Simulation summary

Within r2SCAN+rVV10, K$_2$LiGdCl$_6$ (Fm$\bar{3}$m, #225) is found to have a spin splitting between the valence band edges of 0.00 eV and an E$_{CBM}$(opposite spin) − E$_{CBM}$ of 0.95 eV.